Simulation summary

compound & symmetry & functional & result \\
\hline
Zn2Sn2AsP3 & C2 & r2SCAN meta-GGA & volume 23.2 Å³/atom \\
orthorhombic ordered Mg$_{2.5}$Zn$_{0.5}$N$_{2}$ & Pmmn, orthorhombic & r2SCAN meta-GGA & mean Bader charge (Mg) 1.66 e; mean Bader charge (Zn) 0.90 e; mean Bader charge (N) -2.30 e \\